{"formula": "YIn₃AlN₅", "sg": "R3m, no. 160", "xc": "optB86b-vdW", "cell volume V (hexagonal axes, 30 atoms) [Å³]": 455.6}
{"formula": "PtC₆Te₂", "sg": "P3̄m1, no. 164", "xc": "r2SCAN+rVV10", "cell volume V (9 atoms) [Å³]": 148.1}
{"formula": "YAl₃S₆", "sg": "P2₁/c, no. 14", "xc": "r2SCAN+rVV10", "cell volume V [Å³]": 1469, "number of formula units Z": 8}
{"formula": "PtNiGeSi", "sg": "Pmn2₁, no. 31", "xc": "PET-OMat-S (machine-learned potential)", "cell volume V [Å³]": 116.6, "number of atoms in the cell": 8, "volume per atom [Å³]": 14.57}
{"formula": "Al₃P₂As", "sg": "Imm2, no. 44", "xc": "GFN1-xTB (tight binding)", "cell volume V [Å³]": 257.1, "number of atoms in the cell": 12}
{"formula": "CdSb₂TiS₆", "sg": "R3, no. 146", "xc": "SevenNet-l3i5 (machine-learned potential)", "cell volume V (hexagonal axes, Z = 3) [Å³]": 719.2}
{"formula": "YNiGa₂", "sg": "Cmcm, no. 63", "xc": "DFT-r2SCAN", "cell volume V [Å³]": 274.4, "number of atoms in the cell": 16, "volume per atom [Å³]": 17.15}
{"formula": "RuO₄", "sg": "C2/c, no. 15", "xc": "DFT (LDA)", "cell volume V (20 atoms) [Å³]": 264.8}
{"formula": "W2Mn4GeSi", "sg": "P4/mmm", "xc": "DFT-PBEsol", "cell volume V [Å³]": 97.13, "number of formula units Z": 1}
{"formula": "PtB", "sg": "I4/mmm", "xc": "DFT-r2SCAN", "cell volume V [Å³]": 109.4, "number of formula units Z": 4, "volume per atom [Å³]": 13.68}
{"formula": "ScRuAl5", "sg": "P4/mmm", "xc": "rMS-RPBEl", "cell volume V [Å³]": 120.9, "number of formula units Z": 1}
{"formula": "CsVTe₂", "sg": "C2/c, no. 15", "xc": "DFT-PBEsol", "cell volume V [Å³]": 596.7, "number of atoms in the cell": 16}